| formula | symmetry | method | result |
|---|---|---|---|
| ZnHgTe2 | R3m, no. 160 | PET-OMat-S (machine-learned potential) | conventional cell volume (hexagonal axes) 397.7 Å³; number of formula units Z 3 |
| RhSr2Li | Fm-3m, no. 225 | r²SCAN | volume of the conventional unit cell 429.8 Å³; number of formula units Z 4 |
| BePbGeO4 | Cm, no. 8 | r²SCAN | cell volume 190.3 Å³; number of atoms in the cell 14 |
| Ga8CuLu2 | P4/mmm, no. 123 | PW91 | unit-cell volume (11 atoms) 201.2 Å³ |
| germanium dioxide | Pnma, no. 62 | HSE06 | volume of the conventional unit cell 230.9 Å³; number of formula units Z 8; volume per atom 9.620 Å³ |
| CdMg5S6 | C2/m, no. 12 | PBEsol | cell volume (Z = 2) 428.0 Å³; volume per atom 17.83 Å³ |
| hexagonal GaTe | P63/mmc | HSE06+D3 | cell volume 230.5 Å³; number of atoms in the cell 8; volume per atom 28.81 Å³ |
| iron oxyhydroxide | R3m, no. 160 | r²SCAN | unit cell volume (hexagonal axes) 435.8 Å³; number of atoms in the cell 48 |
| Ni4Zr3Sb2As2 | I-42m, no. 121 | PBEsol | unit cell volume 404.6 Å³; number of formula units Z 2 |
| Au3As | Pm-3m | PET-OMAD-S (machine-learned potential) | unit cell volume 113.3 Å³; number of formula units Z 1 |
| Li3Cs4F7 | C2/c, no. 15 | r²SCAN | volume of the conventional unit cell (112 atoms) 2219 Å³ |
| CsPHS3 | Cm, no. 8 | r2SCAN+rVV10 | unit cell volume (Z = 4) 597.4 Å³ |
| ZnSr2TeS5 | Cmc21, no. 36 | r²SCAN | cell volume (Z = 4) 861.5 Å³ |
| CoTiSi | P-62m, no. 189 | PBEsol | unit cell volume 113.1 Å³; number of formula units Z 3 |
| In2SeS | Pmn21, no. 31 | PBE | unit-cell volume 221.2 Å³; number of formula units Z 2 |
| Sc2Si2O7 | P41212 | r²SCAN | cell volume 470.8 Å³; number of formula units Z 4 |